La2PdTe [Cmcm]; r2SCAN+rVV10; 5s orbital population per Te atom (occupied states): 1.6; EF-referenced center of mass of the occupied Te 5s partial DOS: -11.94 eV; 5p orbital population per Te atom (occupied states): 4.3; EF-referenced center of mass of the occupied Te 5p partial DOS: -3.71 eV
LiCaGe [Pnma]; DFT (r2SCAN); 4s orbital population per Ge atom (occupied states): 1.7; EF-referenced center of mass of the occupied Ge 4s partial DOS: -7.57 eV; 4p orbital population per Ge atom (occupied states): 4.0; EF-referenced center of mass of the occupied Ge 4p partial DOS: -1.14 eV
Sc5ZrIn2 [Pbam]; DFT (r2SCAN); 3d orbital population per Sc atom (occupied states): 1.8; EF-referenced center of mass of the occupied Sc 3d partial DOS: -1.18 eV; 4d orbital population per Zr atom (occupied states): 3.1; EF-referenced center of mass of the occupied Zr 4d partial DOS: -1.43 eV; 5s orbital population per In atom (occupied states): 1.2; EF-referenced center of mass of the occupied In 5s partial DOS: -6.02 eV
Zr4In5Al2 [P2/m]; DFT (r2SCAN); 4d orbital population per Zr atom (occupied states): 3.2; EF-referenced center of mass of the occupied Zr 4d partial DOS: -1.98 eV; 5s orbital population per In atom (occupied states): 1.0; EF-referenced center of mass of the occupied In 5s partial DOS: -6.22 eV; 5p orbital population per In atom (occupied states): 2.2; EF-referenced center of mass of the occupied In 5p partial DOS: -3.16 eV
Sr6Sn2Ge [P-62m]; DFT (r2SCAN); 5s orbital population per Sn atom (occupied states): 1.7; EF-referenced center of mass of the occupied Sn 5s partial DOS: -6.78 eV; 5p orbital population per Sn atom (occupied states): 4.4; EF-referenced center of mass of the occupied Sn 5p partial DOS: -1.31 eV; 4s orbital population per Ge atom (occupied states): 1.7; EF-referenced center of mass of the occupied Ge 4s partial DOS: -7.92 eV
Cs3CaV2O8 [C2/m]; DFT (r2SCAN); 5p orbital population per Cs atom (occupied states): 5.9; EF-referenced center of mass of the occupied Cs 5p partial DOS: -6.27 eV; 3d orbital population per V atom (occupied states): 3.0; EF-referenced center of mass of the occupied V 3d partial DOS: -2.68 eV; 2p orbital population per O atom (occupied states): 4.9; EF-referenced center of mass of the occupied O 2p partial DOS: -1.67 eV
LaCu2Au10 [Fmmm]; DFT (r2SCAN); 5d orbital population per Au atom (occupied states): 9.7; EF-referenced center of mass of the occupied Au 5d partial DOS: -4.47 eV
La4IrSi3 [Pmm2]; DFT (r2SCAN); 3p orbital population per Si atom (occupied states): 2.8; EF-referenced center of mass of the occupied Si 3p partial DOS: -2.70 eV
Ba2MnPd4As3 [P-4m2]; DFT (r2SCAN); 5p orbital population per Ba atom (occupied states): 6.0; EF-referenced center of mass of the occupied Ba 5p partial DOS: -13.34 eV; 3d orbital population per Mn atom (occupied states): 5.4; EF-referenced center of mass of the occupied Mn 3d partial DOS: -3.70 eV; 4d orbital population per Pd atom (occupied states): 9.4; EF-referenced center of mass of the occupied Pd 4d partial DOS: -3.25 eV
MnNiCu14 [Amm2]; DFT (r2SCAN); 3d orbital population per Mn atom (occupied states): 5.6; EF-referenced center of mass of the occupied Mn 3d partial DOS: -3.31 eV; 3d orbital population per Ni atom (occupied states): 9.0; EF-referenced center of mass of the occupied Ni 3d partial DOS: -1.66 eV; 3d orbital population per Cu atom (occupied states): 9.8; EF-referenced center of mass of the occupied Cu 3d partial DOS: -3.06 eV
Tl3Ce2NpS6 [C2/m]; r2SCAN+rVV10; 6d orbital population per Np atom (occupied states): 1.9; 5f orbital population per Np atom (occupied states): 4.2; occupied Np 5f band centre relative to the VBM: -0.84 eV; 3p orbital population per S atom (occupied states): 4.6; occupied S 3p band centre relative to the VBM: -3.30 eV
La3CuO [Pnma]; DFT (r2SCAN); 2p orbital population per O atom (occupied states): 4.7; EF-referenced center of mass of the occupied O 2p partial DOS: -5.10 eV
Rb2W2O3(O2)4·3H2O [P-1]; DFT (r2SCAN); 1s orbital population per H atom (occupied states): 0.3; occupied H 1s band centre relative to the VBM: -7.63 eV
Ni2Fe3Ti(PO4)6 [R3]; r2SCAN+U; 3p orbital population per P atom (occupied states): 1.0; EF-referenced center of mass of the occupied P 3p partial DOS: -5.22 eV; 2p orbital population per O atom (occupied states): 5.1; EF-referenced center of mass of the occupied O 2p partial DOS: -3.03 eV
TlBiMnF6 [P-31c]; r2SCAN+U; 6p orbital population per Bi atom (occupied states): 1.0; occupied Bi 6p band centre relative to the VBM: -5.25 eV; 3d orbital population per Mn atom (occupied states): 5.1; occupied Mn 3d band centre relative to the VBM: -1.72 eV; 2p orbital population per F atom (occupied states): 5.7; occupied F 2p band centre relative to the VBM: -4.10 eV
C16H14N2O6S2 [P21/c]; r2SCAN+rVV10; 2p orbital population per N atom (occupied states): 3.9; occupied N 2p band centre relative to the VBM: -5.14 eV; 3p orbital population per S atom (occupied states): 1.6; occupied S 3p band centre relative to the VBM: -7.12 eV
Rb3CrF6 [Fm-3m]; r2SCAN+U; 4p orbital population per Rb atom (occupied states): 6.0; occupied Rb 4p band centre relative to the VBM: -9.53 eV; 3d orbital population per Cr atom (occupied states): 3.9; occupied Cr 3d band centre relative to the VBM: -1.97 eV; 2p orbital population per F atom (occupied states): 5.7; occupied F 2p band centre relative to the VBM: -3.44 eV
CuCrTeO6 [P42nm]; r2SCAN+U; 3d orbital population per Cu atom (occupied states): 8.9; EF-referenced center of mass of the occupied Cu 3d partial DOS: -5.27 eV; 3d orbital population per Cr atom (occupied states): 4.0; EF-referenced center of mass of the occupied Cr 3d partial DOS: -2.67 eV; 5s orbital population per Te atom (occupied states): 0.7; EF-referenced center of mass of the occupied Te 5s partial DOS: -10.68 eV
Ag5Au [P-62m]; DFT (r2SCAN); 4d orbital population per Ag atom (occupied states): 9.9; EF-referenced center of mass of the occupied Ag 4d partial DOS: -4.71 eV; 5d orbital population per Au atom (occupied states): 9.8; EF-referenced center of mass of the occupied Au 5d partial DOS: -4.31 eV
Ti5Mn4Ga [P4/mmm]; DFT (r2SCAN); 4p orbital population per Ga atom (occupied states): 2.6; EF-referenced center of mass of the occupied Ga 4p partial DOS: -2.97 eV
Sc2WMoC3 [Cm]; DFT (r2SCAN); 2p orbital population per C atom (occupied states): 3.3; EF-referenced center of mass of the occupied C 2p partial DOS: -3.86 eV
Y2Au4AlSi3 [P-4m2]; DFT (r2SCAN); 3p orbital population per Si atom (occupied states): 3.2; EF-referenced center of mass of the occupied Si 3p partial DOS: -4.02 eV
Hg2SnBr2 [R-3m]; r2SCAN+rVV10; 5d orbital population per Hg atom (occupied states): 10; occupied Hg 5d band centre relative to the VBM: -5.51 eV; 5s orbital population per Sn atom (occupied states): 2.0; occupied Sn 5s band centre relative to the VBM: -6.17 eV; 5p orbital population per Sn atom (occupied states): 1.5; 4p orbital population per Br atom (occupied states): 5.3
Rb2AgRuBr6 [C2/m]; r2SCAN+rVV10; 4p orbital population per Rb atom (occupied states): 6.0; occupied Rb 4p band centre relative to the VBM: -10.57 eV; 4d orbital population per Ag atom (occupied states): 9.9; occupied Ag 4d band centre relative to the VBM: -2.63 eV; 4d orbital population per Ru atom (occupied states): 6.8; occupied Ru 4d band centre relative to the VBM: -2.18 eV
Pt2Ag3Zn4 [C2/m]; DFT (r2SCAN); 5d orbital population per Pt atom (occupied states): 9.4; EF-referenced center of mass of the occupied Pt 5d partial DOS: -3.27 eV; 4d orbital population per Ag atom (occupied states): 9.9; EF-referenced center of mass of the occupied Ag 4d partial DOS: -5.30 eV; 3d orbital population per Zn atom (occupied states): 10; EF-referenced center of mass of the occupied Zn 3d partial DOS: -7.67 eV
VPtGa [Cmmm]; DFT (r2SCAN); 4p orbital population per Ga atom (occupied states): 2.4; EF-referenced center of mass of the occupied Ga 4p partial DOS: -4.16 eV
Fe3O2F4 [Pm]; r2SCAN+U; 3d orbital population per Fe atom (occupied states): 5.8; occupied Fe 3d band centre relative to the VBM: -5.78 eV; 2p orbital population per O atom (occupied states): 5.2; occupied O 2p band centre relative to the VBM: -3.79 eV; 2p orbital population per F atom (occupied states): 5.7; occupied F 2p band centre relative to the VBM: -5.81 eV
CsBC4N4 [I41/a]; DFT (r2SCAN); 2p orbital population per N atom (occupied states): 3.5; occupied N 2p band centre relative to the VBM: -0.80 eV
Ni2Ru [C2/m]; DFT (r2SCAN); 3d orbital population per Ni atom (occupied states): 8.8; EF-referenced center of mass of the occupied Ni 3d partial DOS: -2.22 eV; 4d orbital population per Ru atom (occupied states): 7.3; EF-referenced center of mass of the occupied Ru 4d partial DOS: -3.39 eV
Ba3SrSi2 [Pmc21]; DFT (r2SCAN); 5p orbital population per Ba atom (occupied states): 6.0; occupied Ba 5p band centre relative to the VBM: -13.81 eV; 3p orbital population per Si atom (occupied states): 4.3; occupied Si 3p band centre relative to the VBM: -0.84 eV
C9H19NO7 [P1]; r2SCAN+rVV10; 2p orbital population per C atom (occupied states): 2.6; occupied C 2p band centre relative to the VBM: -5.07 eV; 1s orbital population per H atom (occupied states): 0.6; occupied H 1s band centre relative to the VBM: -5.27 eV; 2p orbital population per O atom (occupied states): 4.7; occupied O 2p band centre relative to the VBM: -3.12 eV
CrRh3Ga2 [Cmmm]; DFT (r2SCAN); 3d orbital population per Cr atom (occupied states): 4.8; EF-referenced center of mass of the occupied Cr 3d partial DOS: -2.05 eV; 4d orbital population per Rh atom (occupied states): 8.4; EF-referenced center of mass of the occupied Rh 4d partial DOS: -2.95 eV; 4s orbital population per Ga atom (occupied states): 1.0; EF-referenced center of mass of the occupied Ga 4s partial DOS: -7.81 eV